Calculated properties

| Crystal | Space group | Case | Theory | Remark | Result |
|---|---|---|---|---|---|
| C9H12N6O5 | P-1 | - | r2SCAN+rVV10 | - | calculated min. direct gap 2.07 eV |
| Rb4PbP2 | R-3m | - | PBEsol+D3 | - | N(E) within ~0.2 eV of EF 1.252 states/eV per atom |
| Hf5ZrN6 | C2/m | - | r²SCAN | - | ε1 at 633 nm -17; imaginary part of the dielectric function at 633 nm 1.8 |
| yttrium dodecaboride | Fm-3m | dilute O-for-B substitution (OB) | r²SCAN | with a chemical potential of -0.02 eV for the replaced atom | ΔH_sol (elemental solute reference) 0.61 eV |